Simulation summary

At the r²SCAN+rVV10 level, germanium arsenide (GeAs) [R3m] shows a free-carrier plasma frequency of 0.51 eV, a r.m.s. Fermi speed of 3.21 ×10⁵ m/s, a resistivity–mean free path product (ρλ) of 646 ×10⁻¹⁶ Ω m², a smallest principal plasma frequency of 0.41 eV, a maximum Drude plasma frequency of 0.67 eV and a ρλ product along the best axis of 416 ×10⁻¹⁶ Ω m².
At the r2SCAN level, Cu3Ga7 [Im-3m] shows a free-carrier plasma frequency of 5.85 eV, a r.m.s. Fermi speed of 8.45 ×10⁵ m/s and a resistivity–mean free path product (ρλ) of 12.8 ×10⁻¹⁶ Ω m².
At the r2SCAN level, TiNb2B4 [Immm] shows a free-carrier plasma frequency of 4.25 eV, a r.m.s. Fermi speed of 6.25 ×10⁵ m/s, a resistivity–mean free path product (ρλ) of 18.2 ×10⁻¹⁶ Ω m², a smallest principal plasma frequency of 4.11 eV, a maximum Drude plasma frequency of 4.49 eV and a ρλ product along the best axis of 16.1 ×10⁻¹⁶ Ω m².
According to r2SCAN, NaGa4 [I4/mmm] has a free-carrier plasma frequency of 5.55 eV, a r.m.s. Fermi speed of 11.4 ×10⁵ m/s, a resistivity–mean free path product (ρλ) of 18.9 ×10⁻¹⁶ Ω m², a smallest principal plasma frequency of 2.90 eV, a maximum Drude plasma frequency of 6.48 eV and a ρλ product along the best axis of 14.0 ×10⁻¹⁶ Ω m².
According to r2SCAN, CaLaAg2 [P4/mmm] has a free-carrier plasma frequency of 4.80 eV, a r.m.s. Fermi speed of 5.29 ×10⁵ m/s, a resistivity–mean free path product (ρλ) of 12.0 ×10⁻¹⁶ Ω m², a smallest principal plasma frequency of 4.63 eV, a maximum Drude plasma frequency of 5.12 eV and a ρλ product along the best axis of 11.0 ×10⁻¹⁶ Ω m².
According to r2SCAN, ThCr2Si2-type TbIr2Si2 has a free-carrier plasma frequency of 4.50 eV, a r.m.s. Fermi speed of 5.75 ×10⁵ m/s, a resistivity–mean free path product (ρλ) of 16.4 ×10⁻¹⁶ Ω m², a smallest principal plasma frequency of 3.89 eV, a maximum Drude plasma frequency of 5.52 eV and a ρλ product along the best axis of 11.8 ×10⁻¹⁶ Ω m².
According to r2SCAN, Ti5MnRu6 [Immm] has a free-carrier plasma frequency of 3.90 eV, a r.m.s. Fermi speed of 3.96 ×10⁵ m/s, a resistivity–mean free path product (ρλ) of 16.0 ×10⁻¹⁶ Ω m², a smallest principal plasma frequency of 3.68 eV, a maximum Drude plasma frequency of 4.01 eV and a ρλ product along the best axis of 14.5 ×10⁻¹⁶ Ω m².
At the r2SCAN level, Mg4RhGa [I4/mcm] shows a free-carrier plasma frequency of 5.17 eV, a r.m.s. Fermi speed of 7.70 ×10⁵ m/s, a resistivity–mean free path product (ρλ) of 14.9 ×10⁻¹⁶ Ω m², a smallest principal plasma frequency of 4.93 eV, a maximum Drude plasma frequency of 5.29 eV and a ρλ product along the best axis of 14.5 ×10⁻¹⁶ Ω m².